DFT results

Formula; Symmetry; Case; Theory; Remark; Result
scheelite-type ZnSrF4; -; Li atom occupying a Sr lattice site; r2SCAN with HSE06 band edges; -; free-to-bound emission linewidth at 300 K (electron capture in charge state 0) 1.12 eV
monoclinic WBa2O3F4; Cc; O monovacancy, on the 4a site, fractional coordinates 0.06, 0.41, 0.18; r2SCAN with HSE06 band edges; further charges may be stable; PL FWHM (300 K, hole capture, initial charge +1) 0.80 eV
tetragonal CaSeO4; I41/a; Na atom occupying a Ca lattice site; r2SCAN with HSE06 band edges; -; free-to-bound emission linewidth at 300 K (electron capture in charge state 0) 0.75 eV
Na6MgS4; P63mc; V on Mg's site; r2SCAN with HSE06 band edges; -; PL FWHM (300 K, hole capture, initial charge 0) 0.49 eV
monoclinic PtP2S6; C2; S monovacancy, 4c (0.24, 0.84, 0.24); r2SCAN+rVV10 with HSE06 band edges; further charges may be stable; PL FWHM (300 K, hole capture, initial charge -1) 0.24 eV
cubic NbAlSr2O6; Fm-3m; Si atom occupying an Al lattice site; r2SCAN with HSE06 band edges; further charges may be stable; PL FWHM (300 K, hole capture, initial charge 0) 0.65 eV
Sr2ScGaO5; Ima2; Eu on Sr's site; r2SCAN with HSE06 band edges; -; PL FWHM (300 K, hole capture, initial charge 0) 0.55 eV
Ba2InGaO5; Imma; Mg on In's site; r2SCAN with HSE06 band edges; further charges may be stable; free-to-bound emission linewidth at 300 K (electron capture in charge state 0) 0.57 eV
monoclinic As2Se3; -; P atom occupying a Se lattice site, site multiplicity 4, Wyckoff letter e, coordinates 0.13 0.62 0.6; r2SCAN+rVV10 with HSE06 band edges; further charges may be stable; free-to-bound emission linewidth at 300 K (electron capture in charge state 0) 0.41 eV
orthorhombic Si2ON2; Cmc21; Mg atom occupying a Si lattice site; HSE06; -; free-to-bound emission linewidth at 300 K (electron capture in charge state -1) 0.79 eV
monoclinic HfO2; P21/c; Na atom occupying a Hf lattice site; r2SCAN with HSE06 band edges; -; free-to-bound emission linewidth at 300 K (electron capture in charge state -2) 0.74 eV
monoclinic Ga2SrSi2O8; P21/c; P atom occupying a Si lattice site, site multiplicity 4, Wyckoff letter e, coordinates 0.45 0.7 0.06; r2SCAN with HSE06 band edges; further charges may be stable; PL FWHM (300 K, hole capture, initial charge 0) 0.96 eV
CdSnF6; R-3; interstitial F; r2SCAN with HSE06 band edges; -; free-to-bound emission linewidth at 300 K (electron capture in charge state 0) 0.99 eV
orthorhombic HgLiCsS2; Cmme; Hg on the Cs site; r2SCAN+rVV10 with HSE06 band edges; -; free-to-bound emission linewidth at 300 K (electron capture in charge state +1) 0.64 eV
zinc-blende MgSe; -; H interstitial; r2SCAN+rVV10 with HSE06 band edges; -; free-to-bound emission linewidth at 300 K (electron capture in charge state 0) 0.57 eV
monoclinic Ga7InN8; Cm; N on the In site; r2SCAN with HSE06 band edges; -; PL FWHM (300 K, hole capture, initial charge 0) 0.47 eV
ZnBe3Se4; P-43m; Se vacancy; r2SCAN with HSE06 band edges; further charges may be stable; free-to-bound emission linewidth at 300 K (electron capture in charge state +2) 0.47 eV
Ba2AsSe3Br; Pnma; N on Se's site, site 8d at 0.21 0.0 0.42; r2SCAN+rVV10 with HSE06 band edges; -; free-to-bound emission linewidth at 300 K (electron capture in charge state 0) 0.38 eV
B-Ta2O5; C2/c; Pt on Ta's site; HSE06; further charges may be stable; free-to-bound emission linewidth at 300 K (electron capture in charge state 0) 0.72 eV
sodalite-type Mg4P6N12S; -; Mg self-interstitial; r2SCAN with HSE06 band edges; further charges may be stable; PL FWHM (300 K, hole capture, initial charge +1) 0.71 eV
rhombohedral Al4C3; R-3m; Ni on Al's site, site 6c at 0 0 0.29; r2SCAN with HSE06 band edges; -; PL FWHM (300 K, hole capture, initial charge -2) 0.42 eV
monoclinic ZrO2; P21/c; interstitial W; HSE06; further charges may be stable; free-to-bound emission linewidth at 300 K (electron capture in charge state +4) 0.71 eV
K2NiF4-type Ca2GeO4; I4/mmm; interstitial O; r2SCAN with HSE06 band edges; further charges may be stable; PL FWHM (300 K, hole capture, initial charge -2) 0.67 eV
Sr2RhSbO6; P21/c; N on O's site, site 4e at 0.32 0.01 0.26; r2SCAN with HSE06 band edges; further charges may be stable; PL FWHM (300 K, hole capture, initial charge -1) 0.39 eV